{"compound": "TiIn3N4", "space_group": "Pm-3m", "method": "DFT-PBEsol", "bulk modulus B_0 [GPa]": 191}
{"compound": "CsCu2NbSe4", "space_group": "Ama2", "method": "DFT-PBE", "magnetic moment [μ_B/atom]": 0.0}